- Ba$_{7}$Pd(BO$_{3}$)$_{6}$ (R$\bar{3}$), at 600 K: r2SCAN frequency ω at which the normalized cumulative κ$_{L}$ reaches 50% 39 1/cm, frequency ω at which the normalized cumulative κ$_{L}$ reaches 90% 113 1/cm
- tin germanide Sn$_{19}$Ge$_{4}$ (I$\bar{4}$3m): r2SCAN theoretical density 5.13 g/cm^3, E$_{compound}$ − E$_{competing}$ phases 99 meV/atom, atomisation energy per atom 3.27 eV atom⁻¹
- Sc-Cu compound ScCu$_{2}$ (I4/mmm): r2SCAN+D3 E$_{f}$ -0.2 eV atom⁻¹
- yttrium cobalt phosphide Y$_{2}$Co$_{5}$P$_{2}$ (P4/mmm): PBEsol C$_{33}$ 218.2 GPa, C$_{44}$ 96.06 GPa, maximum local spin moment 0.471 Bohr magnetons, isotropic Poisson ratio (VRH) 0.251, polycrystalline P-wave velocity 5.963 km s⁻¹, v$_{t}$ (polycrystal) 3.437 km s⁻¹
- Sr2LaGaO (P4/mmm): r2SCAN+rVV10 Q$_{LSP}$ (−ε′/ε″) at 633 nm 0.01, absorptance averaged over the solar spectrum in the opaque limit 53 %, visible light transmittance of a 10 nm film 34 %, spectral extent of optical hyperbolicity 0.00 eV, mean interband ε″ (800–2500 nm) 20
- LaMnSbO$_{6}$ (P312): mBEEF net magnetization 0.3 μ_B/atom
- MgH$_{2}$Se$_{2}$O$_{8}$ (P2$_{1}$/c): r2SCAN shifted to the HSE06 gap energy at which direct absorption first reaches 1 per micrometre 6.37 eV, calculated absorption onset energy minus bandgap 0.60 eV, energy at which direct absorption first reaches 10 per micrometre 6.94 eV, α$_{dir}$(589 nm) 0.00 per μm, theoretical maximum power conversion efficiency of a 0.5 μm thick solar cell from direct absorption 0.0 %
- WO2I2 (P4/mmm): HSE06 calculated band gap including spin-orbit coupling 0.00 eV
- thallium praseodymium indium iodide TlPrIn$_{2}$I$_{6}$ (R3): r2SCAN+rVV10 n(In 5p) per atom summed over filled states 1.0, n(I 5p) per atom summed over filled states 5.3, I 5p-band center vs. VBM (occupied states) -2.10 eV
- W-Pd-Ag compound WPd$_{2}$Ag (P4/mmm), +1.5% biaxial strain in the (001) plane: HSE06 lowest optical-branch frequency at the BZ center (negative for an imaginary mode) 91.07 1/cm
- lanthanum aluminum telluride La$_{5}$AlTe$_{4}$ (I4/m): r2SCAN+rVV10 V/N 34 Å3/atom
- vanadium(III) phosphate (VPO$_{4}$) (Pnma): r2SCAN+U shifted to the HSE06 gap energy at which direct absorption first reaches 1 per micrometre 3.21 eV, calculated absorption onset energy minus bandgap 0.12 eV, energy at which direct absorption first reaches 10 per micrometre 3.81 eV, α$_{dir}$(589 nm) 0.00 per μm, theoretical maximum power conversion efficiency of a 0.5 μm thick solar cell from direct absorption 2.6 %
- ordered Ge$_{0.3125}$Si$_{0.6875}$ (Cm): r2SCAN density of states effective mass for electrons 1.2 mₑ, conduction-band effective DOS at 300 K 3.3e+19 per cm³, energy separation between the two lowest conduction bands 0.02 eV, effective mass (holes) 0.29 mₑ, DOS effective mass m*$_{DOS}$ (holes) 0.59 mₑ, hole effective density of states (Nv) at 300 K 1.1e+19 per cm³
- bismuth iron oxide Bi$_{3}$FeO$_{7}$ (P2$_{1}$): r2SCAN+U percent expansion of the a axis for 1% volume expansion 0.28, axial strain ε$_{b}$ (%) at a volume strain of 1% 0.26, Δc/c (%) per 1% ΔV/V 0.46
- Pb2NbO2(SeO3)2Br (P21): r2SCAN E$_{f}$ -1.5 eV atom⁻¹
- lead indium sulfide PbIn$_{2}$S$_{4}$ (Pnma), (100) slab, terminated by Pb over S: r2SCAN isotropic surface stress f (tensile positive) 0.5 N/m
- Sc-Co-Au compound Sc$_{2}$CoAu (P4/mmm): r2SCAN interband imaginary permittivity ε″ at 3 eV 10, interband imaginary permittivity ε″ at 5 eV 7.8
- Co-Al compound Co$_{2}$Al$_{3}$ (P$\bar{3}$m1): HSE06 V/N 13 Å3/atom
- lithium tantalum nitride LiTaN$_{2}$ (I$\bar{4}$2d): PBEsol C$_{33}$ 150.8 GPa, C$_{44}$ 59.14 GPa, isotropic Poisson ratio (VRH) 0.267, polycrystalline P-wave velocity 4.441 km s⁻¹, v$_{t}$ (polycrystal) 2.503 km s⁻¹, Debye temperature (elastic) 353.0 K
- Pt-Cd compound Pt$_{3}$Cd (Cmmm), (021) slab: r2SCAN electron work function 5.0 eV
- Ti$_{6}$Si$_{2}$P (P$\bar{6}$2m): r2SCAN G 94.3 GPa, Young's modulus E 235 GPa, ν 0.25, theoretical density 4.52 g/cm^3, bulk modulus of elasticity 154 GPa, universal anisotropy factor A$_{U}$ 0.17
- lead protactinium molybdenum oxide Pb$_{2}$PaMoO$_{6}$ (C2/m): r2SCAN+U energy separation to the next valence band of the same spin 0.18 eV
- Mg-In-Ga compound MgIn$_{4}$Ga (Pmmm): r2SCAN real part of the dielectric constant at a wavelength of 633 nm -39, imaginary relative permittivity (2nk) at 633 nm 21
- PdIr$_{3}$GeSi$_{3}$ (R3): PET-OMat-S (machine-learned potential) E$_{f}$ -0.4 eV atom⁻¹